DFT results

Task: estimate the MACE-MPA-0 (machine-learned potential) result for BaCuIn3 (No. 119).
Answer: average volume per atom 27.7 Å3/atom

Q: What does r2SCAN+rVV10 give for C22H20N4O6 (No. 2)?
A: The electron mass 3° off the a-axis is 2.0 m0, the me* at 13° from c is 3.8 m0 and the electron effective mass m* along a direction tilted 10° from the reciprocal axis b* is 6.6 m0.

Task: estimate the r2SCAN+U+rVV10 result for CdMn2Cl6 (P-31m).
Answer: Néel temperature 7.4 K, mean-field ordering temperature 14 K, TCW 12 K, magnon bandwidth 2.8 meV, maximum magnon velocity 0.14 km s⁻¹ and smallest spin wave velocity 0.11 km s⁻¹

Q: What does r2SCAN+rVV10 give for the PrGaTe2 (021) surface (No. 26)?
A: The surface energy γ is 0.61 J m⁻².

Q: What does r2SCAN+U give for K3PuO4(OH)2·2H2O (No. 14)?
A: The saturation magnetization is 0.054 T.

Q: What does r2SCAN+U give for AgMoF6 (No. 2)?
A: The elastic modulus c11 is 20.7 GPa, the elastic modulus c12 is 8.5 GPa, the elastic modulus c13 is 11.3 GPa, the elastic modulus c22 is 19.1 GPa, the elastic modulus c23 is 13.0 GPa and the elastic modulus c33 is 20.3 GPa.

Q: What does r2SCAN+rVV10 give for CaSbTe2 (No. 123)?
A: The bare intraband plasma frequency ħω_p is 7.03 eV, the unscreened plasma energy (minimum over polarisation directions) is 6.76 eV, the lowest-energy plasmon is 14.71 eV, the negative of the ratio of the real to the imaginary part of the permittivity at 633 nm is 0.79, the solar absorptance of an opaque sample is 26 % and the visible light transmittance of a 10 nm film is 54 %.

Q: What does r2SCAN + SOC give for VFe2Rh3 (No. 65)?
A: The spin-only saturation magnetization μ₀M_s is 0.96 T.